Simulation summary

* Sn4GeTe4Se (R3m): HSE06 with spin-orbit coupling where it matters, at 300 K HSE06 electron DOS mass 0.37 m_0